Tl2SiS3 [P-1] by rev-vdW-DF2 → density 5.60 g/cm³, energy above competing phases -13 meV/atom [measured: density 5.57 g/cm³ (triclinic, calculated from lattice parameters, X-ray)]
Ni6SnSe2 [I4mm] by DFT-r2SCAN (remark: the magnetic order is undecided) → largest atomic moment 0.18 μB, magnetisation 0.01 T, size of the spin polarisation at Fermi level 22 %, lead of parallel spins over the best other order 0.0 meV per magnetic atom
TlInS2-II [R-3m] by r2SCAN+rVV10 → mean electron effective mass 0.26 electron masses
rutile tin dioxide [P4_2/mnm] by DFT-HSE06 → calculated smallest direct gap 2.629 eV [measured: band gap 3.6 eV (tetragonal)]
Li3PtH3 [P4/mmm] by r2SCAN, from the Fermi surface → mean plasma frequency 3.64 eV
Lu2YN3 [Immm], (010) slab, 9.6 Å thick film by DFT-PBEsol → surface electron affinity 3.12 eV
Sc2HfSnB [P4/mmm] by DFT-r2SCAN → formation energy -0.61 eV per atom
ZrMoC [I4_1md], using the TiMoC cell parameters by DFT-PBEsol → mean distance to the nearest neighbour 2.040 Å, mean distance from the Zr site to its 3 nearest neighbours 2.135 Å
Nb5Si3B [P63/mcm] by DFT-PBE → volume 14.9 Å³ per atom
half-Heusler ScNiSb, under biaxial strain of -0.5% in the (111) plane by PET-OMat-S (machine-learned potential) → energy relative to the unstrained cell 0.645 meV/atom, mean in-plane stress, positive in tension -1.110 GPa
Nb5W [Cmmm] by PBEsol with the coupling to phonons → Sommerfeld coefficient γ 31.14 mJ/(mol K²)
CsFeO2 [I-42d] by r2SCAN+U → density 4.94 g/cm³, energy above competing phases -107 meV/atom